DFT results

Compound & Symmetry & Method & Mean electron effective mass [m_e] \\
\hline
AgC2N3 & Cmcm & PBEsol & 0.39 \\